{"formula": "MnFe3", "sg": "C2/m", "xc": "PBE", "remark": "doubtful", "volume of the unit cell [Å³]": 88.20, "number of formula units Z": 2}
{"formula": "Sr5Bi2OS", "sg": "P4/mmm", "xc": "PBEsol", "cell volume (9 atoms) [Å³]": 276.3, "volume per atom [Å³]": 30.70}
{"formula": "K5BiO5", "sg": "Cm", "xc": "r²SCAN", "conventional cell volume [Å³]": 434.3, "number of formula units Z": 2}
{"formula": "Bi3InS6", "sg": "R3m", "xc": "r2SCAN+D3(BJ)", "unit cell volume (hexagonal axes, Z = 3) [Å³]": 753.2}
{"formula": "Ti2Ni2InSb", "sg": "P-4m2", "xc": "r²SCAN", "unit cell volume [Å³]": 103.0, "number of atoms in the cell": 6, "volume per atom [Å³]": 17.16}
{"formula": "ZrTiGe2Sb2", "sg": "P4mm", "xc": "r²SCAN", "volume of the conventional unit cell [Å³]": 120.0, "number of formula units Z": 1}
{"formula": "Cs4ZrGeCl12", "sg": "R-3m", "xc": "PBEsol", "volume of the unit cell (hexagonal axes, 54 atoms) [Å³]": 1634, "volume per atom [Å³]": 30.25}
{"formula": "WMoS4", "sg": "R3m", "xc": "PET-OMat-S+D3(BJ) (machine-learned potential)", "unit cell volume (hexagonal axes) [Å³]": 315.8, "number of formula units Z": 3}
{"formula": "AlB3N2As2", "sg": "Imm2", "xc": "PBE+D3(BJ)", "conventional cell volume [Å³]": 238.8, "number of atoms in the cell": 16}
{"formula": "In2TeS5", "sg": "P1", "xc": "r2SCAN+rVV10", "unit cell volume [Å³]": 220.9, "number of atoms in the cell": 8, "volume per atom [Å³]": 27.61}
{"formula": "Hf4Zr3Sn", "sg": "Pmm2", "xc": "MACE-MPA-0 (machine-learned potential)", "unit cell volume [Å³]": 181.0, "number of atoms in the cell": 8}
{"formula": "Sn3Si5Ge4", "sg": "P31m", "xc": "GFN1-xTB (tight binding)", "volume of the conventional unit cell (12 atoms) [Å³]": 302.8}
{"formula": "Sr3SnN3", "sg": "R-3", "xc": "r²SCAN", "volume of the conventional unit cell (hexagonal axes, Z = 6) [Å³]": 881.6}
{"formula": "Zr2WTiSi4", "sg": "Pm", "xc": "r²SCAN", "volume of the unit cell (Z = 1) [Å³]": 127.4}
{"formula": "CuBO2", "sg": "I-42d", "xc": "HISS", "unit-cell volume (16 atoms) [Å³]": 127.2}
{"formula": "Tb5Rh4Ge10", "sg": "P4/mbm", "xc": "r²SCAN", "cell volume (Z = 2) [Å³]": 724.7}
{"formula": "GeSi3", "sg": "P3m1", "xc": "r2SCAN+rVV10+SOC", "unit cell volume [Å³]": 82.36, "number of formula units Z": 1, "volume per atom [Å³]": 20.59}
{"formula": "Mg5CdS6", "sg": "C2/m", "xc": "PBEsol", "conventional cell volume (Z = 2) [Å³]": 428.0}
{"formula": "PbCu16Be7Ge8Te32", "sg": "P-4", "xc": "PBEsol", "conventional cell volume (Z = 1) [Å³]": 1640, "volume per atom [Å³]": 25.63}
{"formula": "HfZrSi2S2", "sg": "Imma", "xc": "PET-MAD-S 1.6+D3(BJ) (machine-learned potential)", "volume of the conventional unit cell (24 atoms) [Å³]": 397.3, "volume per atom [Å³]": 16.56}
{"formula": "TaVGe2", "sg": "Immm", "xc": "r²SCAN", "unit-cell volume (48 atoms) [Å³]": 734.9}
{"formula": "AlInN2", "sg": "R-3m", "xc": "revPBE", "conventional cell volume (hexagonal axes) [Å³]": 130.2, "number of formula units Z": 3}
{"formula": "CsCuC2", "sg": "P4/mmm", "xc": "LDA+SOC", "unit cell volume [Å³]": 103.7, "number of atoms in the cell": 4}
{"formula": "TlGaF4", "sg": "I-4m2", "xc": "revPBE", "cell volume [Å³]": 248.9, "number of atoms in the cell": 12}
{"formula": "ZrOSe", "sg": "P-4m2", "xc": "PBE", "remark": "doubtful: it relaxed to a cell whose proportions differ from the given one's by over 8%", "conventional cell volume (Z = 2) [Å³]": 140.6, "volume per atom [Å³]": 23.44}
{"formula": "CrPd5Pt2", "sg": "Pbam", "xc": "r²SCAN", "volume of the unit cell (Z = 2) [Å³]": 237.4, "volume per atom [Å³]": 14.84}
{"formula": "SrCuP", "sg": "P63/mmc", "xc": "PET-OMAD-S (machine-learned potential)", "unit cell volume [Å³]": 120.4, "number of formula units Z": 2, "volume per atom [Å³]": 20.07}
{"formula": "YMnPb2", "sg": "Pbam", "xc": "r²SCAN", "volume of the conventional unit cell (48 atoms) [Å³]": 1196}
{"formula": "Ag2Au2SnPbO4", "sg": "C2", "xc": "TM", "unit-cell volume (Z = 2) [Å³]": 331.8}
{"formula": "SrAg2Au3", "sg": "Cmmm", "xc": "PET-OMAD-S (machine-learned potential)", "volume of the unit cell (12 atoms) [Å³]": 247.9}
{"formula": "InGa6As6Sb", "sg": "R3m", "xc": "PBEsol", "cell volume V (hexagonal axes, 42 atoms) [Å³]": 1021}
{"formula": "InTiSe2", "sg": "R3m", "xc": "r²SCAN", "volume of the conventional unit cell (hexagonal axes) [Å³]": 280.8, "number of atoms in the cell": 12}